First-principles data

Ti2CuYO6 [Pmn2_1, #31] was studied in r2SCAN, where its unit-cell volume equals 220.2 Å³, its number of formula units Z equals 2 and its volume per atom equals 11.01 Å³.

NbCs3Te4 [Pnma, #62] was studied in r2SCAN+rVV10, where its unit cell volume equals 1465 Å³ and its number of formula units Z equals 4.

MgAuP [F-43m] was studied in r2SCAN, where its unit-cell volume equals 225.0 Å³ and its number of atoms in the cell equals 12.

Within r2SCAN, Mg3Lu2O6 [Cmc2_1, #36] is found to have a unit cell volume (Z = 4) of 480.9 Å³.

Within PBE+D3(BJ)-ATM, SnPt2Te6 [P-3m1, #164] is found to have a cell volume of 236.0 Å³ and a number of atoms in the cell of 9.

Au3Ho [Pmmn, #59] was studied in r2SCANh, where its cell volume V (8 atoms) equals 155.5 Å³.

T′-PdLa2O4 [I4/mmm, #139] was studied in MACE-MPA-0 (machine-learned potential), where its volume of the conventional unit cell (14 atoms) equals 208.4 Å³ and its volume per atom equals 14.88 Å³.

AlCdAgTe3 [Cm, #8] was studied in r2SCAN+rVV10, where its volume of the unit cell (12 atoms) equals 380.5 Å³.

Within HSE06, Hg3Mg2S4Te [R3m, #160] is found to have a cell volume (hexagonal axes, 30 atoms) of 799.6 Å³.

NaSbS2 [P21/c] was studied in PBE, where its unit-cell volume (Z = 4) equals 414.4 Å³.

ScRbC2S5O [P1, #1] was studied in r2SCAN, where its cell volume V equals 224.4 Å³ and its number of formula units Z equals 1.

KRbSe [P4/nmm, #129] was studied in AM05, where its volume of the unit cell equals 225.3 Å³ and its number of atoms in the cell equals 6.

Within PBEsol, Be3LiBO5 [P1, #1] is found to have a conventional cell volume of 140.0 Å³ and a number of formula units Z of 2.

YCsTe2 [R3m, #160] was studied in PET-OMat-S+D3(BJ) (machine-learned potential), where its cell volume (hexagonal axes) equals 459.9 Å³ and its number of formula units Z equals 3.

Within r2SCAN, Sc4MgPdAl2 [R-3m] is found to have a unit cell volume (hexagonal axes, 24 atoms) of 476.2 Å³.

AlZnScO4 [R3m, #160] was studied in PBEsol, where its unit cell volume (hexagonal axes) equals 238.1 Å³, its number of atoms in the cell equals 21 and its volume per atom equals 11.34 Å³.

MoTeO6 [Pc, #7] was studied in r2SCAN, where its conventional cell volume equals 193.3 Å³ and its number of formula units Z equals 2.

Within r2SCAN, BeFeSi [P3_212, #153] is found to have a unit-cell volume (9 atoms) of 86.22 Å³.

Within HSE06, Co2RuFeY4 [Pm, #6] (remark: doubtful) is found to have a cell volume (Z = 1) of 180.1 Å³.

Within HSE06+D3(BJ), MoW3S8 [Pmm2, #25] is found to have a unit cell volume of 200.8 Å³ and a number of formula units Z of 1.

Within GFN1-xTB (tight binding), Al6P5As [P-4m2, #115] is found to have a cell volume V of 257.6 Å³ and a number of formula units Z of 1.

Within optB88-vdW, ScAlN2 [P3m1] is found to have a unit-cell volume of 49.81 Å³ and a number of formula units Z of 1.

InZn2AgS4 [I-4, #82] was studied in r2SCAN+rVV10, where its conventional cell volume (Z = 2) equals 345.1 Å³.

CaLi2SiO4 [I-42m, #121] was studied in r2SCAN, where its unit cell volume (Z = 2) equals 163.4 Å³ and its volume per atom equals 10.21 Å³.

Hf6Pd16Al7 [Fm-3m] was studied in r2SCAN, where its cell volume V (Z = 4) equals 1844 Å³.

Within optB86b-vdW, Mn3CdTe4 [P-3m1, #164] is found to have a cell volume (Z = 1) of 194.6 Å³.

Rb3OsS4 [I4/mmm] was studied in MACE-MPA-0 (machine-learned potential) (remark: doubtful: it relaxed to a cell whose proportions differ from the given one's by over 8%), where its unit cell volume equals 523.3 Å³, its number of atoms in the cell equals 16 and its volume per atom equals 32.70 Å³.

PtCs2Cl2Br2 [Pmm2, #25] was studied in PET-OMAD-S (machine-learned potential), where its unit-cell volume (Z = 1) equals 266.2 Å³.

stannite Cu2CdSiTe4 [I-42m] was studied in r2SCANh, where its unit-cell volume (16 atoms) equals 446.9 Å³.

AlAuEu [Pnma, #62] was studied in PBE+U, where its unit cell volume equals 280.3 Å³ and its number of atoms in the cell equals 12.

Within r2SCAN, K2LaReN4 [I-4] is found to have a unit-cell volume (Z = 2) of 321.6 Å³ and a volume per atom of 20.10 Å³.

AlHgRbF6 [P312, #149] was studied in r2SCAN, where its cell volume V (Z = 1) equals 157.9 Å³ and its volume per atom equals 17.55 Å³.